Y₂SnBi (Cmcm, No. 63) by r2SCAN+rVV10 → worst-axis ρ0λ 65.7 ×10⁻¹⁶ Ω m²
Pd₆Ag₅Sn (P2/m, No. 10) by DFT (r2SCAN) → worst-axis ρ0λ 19.0 ×10⁻¹⁶ Ω m²
CuTiS2 (R3m) by DFT (r2SCAN) → worst-axis ρ0λ 108 ×10⁻¹⁶ Ω m², spin polarization of the current 20 %
Cs₂SrInSb₂ (Ibam, No. 72) by r2SCAN+rVV10 → worst-axis ρ0λ 585 ×10⁻¹⁶ Ω m²
LaNiSn (C2/m) by DFT (r2SCAN) → worst-axis ρ0λ 18.7 ×10⁻¹⁶ Ω m²
Ca₈InN₄ (I4/m, No. 87) by DFT (r2SCAN) → worst-axis ρ0λ 782 ×10⁻¹⁶ Ω m², spin polarization of the current -29 %
Ce₂UNpN₆ (P2₁/c, No. 14) by DFT (r2SCAN) → worst-axis ρ0λ 779 ×10⁻¹⁶ Ω m², spin polarization of the current 100 %
Au₆Ga₂Al (C2/m, No. 12) by DFT (r2SCAN) → worst-axis ρ0λ 13.0 ×10⁻¹⁶ Ω m²
Y2Cu2Zn (P4/mbm) by DFT (r2SCAN) → worst-axis ρ0λ 15.6 ×10⁻¹⁶ Ω m²
TiNbAu₄ (P4/mmm, No. 123) by DFT (r2SCAN) → worst-axis ρ0λ 12.6 ×10⁻¹⁶ Ω m², spin polarization of the current -1 %
Y3NiRh2 (P4/mmm) by DFT (r2SCAN) → worst-axis ρ0λ 16.0 ×10⁻¹⁶ Ω m²
MnPd₂Te₆ (C2/m, No. 12) by r2SCAN+rVV10 → worst-axis ρ0λ 34.7 ×10⁻¹⁶ Ω m², spin polarization of the current 52 %
ZrNbGe₂Sb₂ (P4mm, No. 99) by DFT (r2SCAN) → worst-axis ρ0λ 86.5 ×10⁻¹⁶ Ω m²
HfNi₁₅Al₄ (P4/mmm, No. 123) by DFT (r2SCAN) → worst-axis ρ0λ 38.2 ×10⁻¹⁶ Ω m², spin polarization of the current 3 %
Ga₄Bi₃As (R3m, No. 160) by r2SCAN+rVV10 → worst-axis ρ0λ 888 ×10⁻¹⁶ Ω m²
Y2AuGa7 (P4mm) by DFT (r2SCAN) → worst-axis ρ0λ 84.3 ×10⁻¹⁶ Ω m²
Fe₄NiIr₇ (P3̄m1, No. 164) by DFT (r2SCAN) → worst-axis ρ0λ 28.5 ×10⁻¹⁶ Ω m², spin polarization of the current 5 %
LaSc₂Zr (Pmmm, No. 47) by DFT (r2SCAN) → worst-axis ρ0λ 24.5 ×10⁻¹⁶ Ω m²
Mg2Ga13 (R-3m) by DFT (r2SCAN) → worst-axis ρ0λ 22.3 ×10⁻¹⁶ Ω m²
YSc2ZrS4 (P2/m) by DFT (r2SCAN) → worst-axis ρ0λ 12.1 ×10⁻¹⁶ Ω m²
CrNi₉Sb₂ (P4/mmm, No. 123) by DFT (r2SCAN) → worst-axis ρ0λ 24.2 ×10⁻¹⁶ Ω m², spin polarization of the current 51 %
FeB-type HfB (Pnma, No. 62) by DFT (r2SCAN) → worst-axis ρ0λ 18.5 ×10⁻¹⁶ Ω m²
TiIrPtGa (I4̄m2, No. 119) by DFT (r2SCAN) → worst-axis ρ0λ 98.1 ×10⁻¹⁶ Ω m²
Ba₂Pd₂Ag (Immm, No. 71) by DFT (r2SCAN) → worst-axis ρ0λ 45.6 ×10⁻¹⁶ Ω m²
Hf₄NiRh (I422, No. 97) by DFT (r2SCAN) → worst-axis ρ0λ 16.1 ×10⁻¹⁶ Ω m²
InGa₂Sn₂ (P4/mbm, No. 127) by DFT (r2SCAN) → worst-axis ρ0λ 10.8 ×10⁻¹⁶ Ω m²
ScAg3Au12 (P4/mmm) by DFT (r2SCAN) → worst-axis ρ0λ 15.2 ×10⁻¹⁶ Ω m²
GeP3 (Pmm2) by DFT (r2SCAN) → worst-axis ρ0λ 32.7 ×10⁻¹⁶ Ω m²
FeCo7 (Cmmm) by DFT (r2SCAN) → worst-axis ρ0λ 9.07 ×10⁻¹⁶ Ω m², spin polarization of the current 59 %
Sr3Cu2Zn4 (P-6m2) by DFT (r2SCAN) → worst-axis ρ0λ 30.9 ×10⁻¹⁶ Ω m²
Pd8Cu2Se (Immm) by DFT (r2SCAN) → worst-axis ρ0λ 15.6 ×10⁻¹⁶ Ω m²
ScMgAg₃ (Cmcm, No. 63) by DFT (r2SCAN) → worst-axis ρ0λ 27.1 ×10⁻¹⁶ Ω m²